* Sn2BO3Br [P321]: SevenNet-0 (machine-learned potential) conventional cell volume 141.7 Å³, number of formula units Z 1
* Hf₂TiN [Immm, no. 71]: HSE06 conventional cell volume (Z = 2) 129.5 Å³
* alpha-KHF2 [I4/mcm]: SevenNet-0 (machine-learned potential) conventional cell volume (16 atoms) 226.6 Å³
* strontium pyroarsenate [C2/m, no. 12]: r2SCAN conventional cell volume 357.3 Å³, number of atoms in the cell 22, volume per atom 16.24 Å³
* Ti₃TaSi₈ [C222, no. 21]: PBEsol conventional cell volume (24 atoms) 335.1 Å³
* PrRhIn4 [Cmcm]: r2SCAN+rVV10 conventional cell volume (Z = 4) 552.0 Å³, volume per atom 23.00 Å³
* ordered SrSe₀.₂₅Te₀.₇₅ [Cmmm, no. 65]: PBEsol conventional cell volume (16 atoms) 553.4 Å³
* Ba3Cd2As4 [C2/m]: r2SCAN+rVV10 conventional cell volume (Z = 2) 530.1 Å³
* Li32Ta31WO64 [Cm]: r2SCAN conventional cell volume 2429 Å³, number of formula units Z 2
* Lu₄GaS₈ [F4̄3m, no. 216]: PBE conventional cell volume (52 atoms) 1274 Å³
* gadolinium molybdate [C2/c, no. 15]: r2SCAN+U conventional cell volume 937.0 Å³, number of formula units Z 4
* Sr2MnFeO6 [P4/mmm]: r2SCAN conventional cell volume 111.0 Å³, number of formula units Z 1, volume per atom 11.10 Å³
* metaboric acid [P2₁2₁2₁, no. 19]: r2SCAN conventional cell volume (16 atoms) 112.6 Å³, volume per atom 7.040 Å³
* MgZn₆Te₇ [R3m, no. 160]: r2SCAN conventional cell volume (hexagonal axes, Z = 3) 1229 Å³
* Zr6Zn7Al13 [Cmmm]: r2SCAN conventional cell volume (Z = 2) 866.8 Å³
* B2 iron rhodium [Pm3̄m, no. 221]: r2SCAN conventional cell volume (Z = 1) 26.80 Å³
* Pb₃TeO₄I₂ [Amm2, no. 38]: HSE06 conventional cell volume (20 atoms) 455.5 Å³
* ordered Sc₀.₆In₀.₄N [Immm, no. 71]: PBE conventional cell volume 244.0 Å³, number of atoms in the cell 20
* full-Heusler TiCo₂Ga: LDA (remark: doubtful) conventional cell volume 184.6 Å³, number of atoms in the cell 16, volume per atom 11.54 Å³
* diamond-cubic germanium: GFN1-xTB (tight binding) conventional cell volume (8 atoms) 195.1 Å³
* Cd₂Hg₈Se₃S₅Te₂ [C2, no. 5]: r2SCAN conventional cell volume 1149 Å³, number of atoms in the cell 40
* rock-salt thulium arsenide [Fm3̄m, no. 225]: OFR2 conventional cell volume 182.3 Å³, number of formula units Z 4
* Cu₃Sn [Pm3̄m, no. 221]: vdW-DF3-opt1 conventional cell volume 55.91 Å³, number of formula units Z 1
* Y3ScIn2N6 [Pmmm]: SevenNet-l3i5 (machine-learned potential) conventional cell volume 165.0 Å³, number of formula units Z 1, volume per atom 13.75 Å³
* WCu [R-3m]: PBEsol conventional cell volume (hexagonal axes) 83.73 Å³, number of formula units Z 3
* ScIn5N6 [P-4m2]: r2SCAN conventional cell volume (12 atoms) 185.5 Å³
* BaAl₂P₂ [P2₁/c, no. 14]: r2SCAN conventional cell volume 487.0 Å³, number of formula units Z 4
* W₃MoSi₈ [P2/m, no. 10]: optB88-vdW conventional cell volume 167.5 Å³, number of formula units Z 1
* BiSn₄PTe₄ [C2/m, no. 12]: r2SCAN conventional cell volume 612.6 Å³, number of atoms in the cell 20
* Au₅Cu₂Ni₂ [Imm2, no. 44]: SevenNet-0 (machine-learned potential) conventional cell volume (18 atoms) 273.2 Å³, volume per atom 15.18 Å³
* Hf₆GaAs₂ [P3, no. 143]: MACE-MPA-0 (machine-learned potential) conventional cell volume (18 atoms) 344.2 Å³, volume per atom 19.12 Å³
* GaPbBi2 [Fm-3m]: HSE12s+SOC conventional cell volume (16 atoms) 471.3 Å³